According to HSE06 + SOC, CB electrons in PdIn6Ga2O8 (Fm-3m, #225) has a 300 K Seebeck coefficient when doped to 1e+18 carriers per cubic centimeter of -291 μV K⁻¹, a 300 K Seebeck coefficient when doped to 1e+19 carriers per cubic centimeter of -119 μV K⁻¹ and a 300 K Seebeck coefficient when doped to 1e+20 carriers per cubic centimeter of -32 μV K⁻¹.
According to DFT-PBEsol, YBiCl6 (R3, #146) has an average volume per atom of 33.5 A^3/atom.
According to r2SCAN+rVV10, Pnnm CaBr2(110) on P-4m2 Si3Ge(112) [diamond structure (110)] has a work of interfacial separation of 0.43 J/m2, a d_min (film–substrate) of 2.41 Å and an interfacial dipole energy of 0.22 eV.
According to r2SCAN+D3(BJ), P4SO6 (P21/c, #14) (pressurized to 1 GPa) (remark: without LO-TO splitting) has a highest-frequency Γ mode without LO–TO splitting of 976 cm⁻¹.